PET-OMAD-S (machine-learned potential) predicts that Zr2HfCN2 in I4/mmm has a formation energy from the elements of -1.69 eV atom⁻¹.